Computed values

At the MACE-MPA-0+D3(BJ) (machine-learned potential) level, Bi3SbTe6 (space group Pm, No. 6) shows a cell volume V of 333.5 Å³ and a number of atoms in the cell of 10. According to optB88-vdW, Mg4STe3 (space group P-4m2) has a cell volume V of 249.2 Å³ and a number of atoms in the cell of 8. At the SevenNet-0 (machine-learned potential) level, MgTeO4 (space group I-4) shows a cell volume V of 274.3 Å³ and a number of atoms in the cell of 12. According to DFT-PBEsol, ZnIn2SnSb4 (space group Pmm2, No. 25) has a cell volume V (Z = 1) of 263.4 Å³ and a volume per atom of 32.93 Å³. At the PET-OMat-S (machine-learned potential) level, LaCo2Ge (space group R-3m, No. 166) shows a cell volume V (hexagonal axes) of 219.3 Å³ and a number of formula units Z of 3. At the DFT-PBE level, AgAl3 (space group Pm-3m, No. 221) shows a cell volume V of 67.79 Å³ and a number of formula units Z of 1. According to r2SCAN+rVV10, KMgInI4 (space group P21/m, No. 11) has a cell volume V of 570.9 Å³ and a number of atoms in the cell of 14. At the DFT (r2SCAN) level, Sc6Ta2C7 (space group P4332) shows a cell volume V (60 atoms) of 788.4 Å³. According to r2SCAN+rVV10, La3ZnO (space group Cmcm, No. 63) has a cell volume V of 494.8 Å³ and a number of atoms in the cell of 20. According to MACE-MPA-0 (a learned potential that was trained on PBE), at its own relaxed structure and not DFT's, A15 V3Sn has a cell volume V of 122.3 Å³ and a number of formula units Z of 2. At the r2SCAN+rVV10 level, YMg3AsP2 (space group R-3m) shows a cell volume V (hexagonal axes) of 948.8 Å³ and a number of atoms in the cell of 42. At the vdW-DF-C09 level, W2S3Te (space group Pm, No. 6) shows a cell volume V of 117.4 Å³ and a number of formula units Z of 1.